DFT results

## cubic Al7Sr (Fm-3m)
r2SCAN results
Fermi-level DOS projected onto Sr 4d orbitals (per eV per Sr atom): 0.32
Fermi-level DOS projected onto Al 3p orbitals (per eV per Al atom): 0.21

## monoclinic cerium(III) vanadium(III) oxide (P2_1/c)
r2SCAN+U results
mean Bader charge on cerium atoms: 2.12 e
mean Bader charge on vanadium atoms: 1.93 e
mean Bader charge on oxygen atoms: -1.35 e

## (001)-oriented tetragonal Ag2PdCa3 surface (P4/mmm), Ca-terminated, with Pd beneath
r2SCAN results
work function Φ: 2.81 eV

## monoclinic In3YLa2Te6 (C2/m)
r2SCAN+rVV10 results
electron effective mass mn* (density of states): 1.9 m₀
effective density of states at the conduction band edge at 300 K: 6.6e+19 cm^-3
spacing of the two lowest CBs: 0.16 eV
effective mass of a hole (m*h): 0.21 m₀
density-of-states mass md* for holes: 0.20 m₀
effective density of states for holes at T = 300 K: 2.3e+18 cm^-3